Computed values

## Ag5BiF8 [I-4]
r²SCAN results
electron–LO-phonon coupling constant αe: 6.56
mean energy of the longitudinal polar phonons: 35 meV

## Ru2ZnSi [Cmcm]
r²SCAN results
E_f: -0.4 eV per atom